{"compound": "CaGeN2", "space_group": "I-42d", "method": "r2SCAN+rVV10", "conventional cell volume (Z = 4) [Å³]": 207.8}
{"compound": "BeB2C2", "space_group": "Pbcm", "method": "DFT-r2SCAN", "volume of the unit cell (20 atoms) [Å³]": 156.4}